Computed values

Calculations on ReCa₂Na₂O₆ (C2/m) with hybrid DFT (HSE06) yield a calculated minimum vertical gap between the valence and conduction bands of 1.50 eV.